First-principles data

With PBEsol+DMFT, we obtain for tetragonal FePdAl2 (P4/mmm) a coefficient of the T-linear term in the electronic heat capacity of 2.724 mJ/(mol K²).
Calculations on rhombohedral Mg4Pt3Ag (R-3m) with DFT (r2SCAN) yield an energy above hull (E_hull) of 18 meV/atom, a cohesive energy E_c of 4.07 eV/atom, a DOS(E_F) of 0.31 per eV per atom, a bare linear specific-heat coefficient γ_b of 5.84 mJ/(mol K²), a calculated density of 10.24 g/cm³ and a formation energy per atom including spin-orbit coupling of -0.694 eV/atom.
Calculations on cubic Ta3W5 (Im-3m) with DFT (r2SCAN) yield an energy above hull (E_hull) of 17 meV/atom, a cohesive energy E_c of 8.06 eV/atom, a DOS(E_F) of 0.45 per eV per atom, a bare linear specific-heat coefficient γ_b of 8.56 mJ/(mol K²), a calculated density of 18.36 g/cm³ and a formation energy per atom including spin-orbit coupling of -0.100 eV/atom.
With PBEsol+DMFT, we obtain for hexagonal RuGe2Al6 (P-62m) a coefficient of the T-linear term in the electronic heat capacity of 5.526 mJ/(mol K²).
Calculations on Ca3Ga (P42/n) with DFT (r2SCAN) yield an energy above hull (E_hull) of 46 meV/atom, a cohesive energy E_c of 2.55 eV/atom, a DOS(E_F) of 0.54 per eV per atom, a bare linear specific-heat coefficient γ_b of 5.12 mJ/(mol K²) and a calculated density of 2.39 g/cm³.
With DFT (r2SCAN), we obtain for ZrAgAu (Imm2) an energy above hull (E_hull) of 40 meV/atom, a cohesive energy E_c of 4.35 eV/atom, a DOS(E_F) of 0.50 per eV per atom, a bare linear specific-heat coefficient γ_b of 3.54 mJ/(mol K²), a calculated density of 11.74 g/cm³ and a formation energy per atom including spin-orbit coupling of -0.378 eV/atom.
Calculations on Y3PdPt2 (Cmmm) with DFT (r2SCAN) yield an energy above hull (E_hull) of 59 meV/atom, a cohesive energy E_c of 5.80 eV/atom, a DOS(E_F) of 0.53 per eV per atom, a bare linear specific-heat coefficient γ_b of 7.56 mJ/(mol K²), a calculated density of 9.97 g/cm³ and a formation energy per atom including spin-orbit coupling of -1.134 eV/atom.
With DFT (r2SCAN), we obtain for orthorhombic HfZr2Pd5 (Pbam) an energy above hull (E_hull) of 76 meV/atom, a cohesive energy E_c of 5.49 eV/atom, a DOS(E_F) of 0.62 per eV per atom, a bare linear specific-heat coefficient γ_b of 11.60 mJ/(mol K²), a calculated density of 10.62 g/cm³ and a formation energy per atom including spin-orbit coupling of -0.707 eV/atom.